{"compound": "PbTa2O6", "space_group": "P4/mmm", "method": "G₀W₀@r²SCAN, with spin-orbit coupling where it matters, at 300 K", "G0W0 electron density-of-states effective mass [mₑ]": 0.92}